Calculated properties

Sr4Ag3AuBi4 (#8)
functional: DFT-HSE06
calculated band gap: 0.00 eV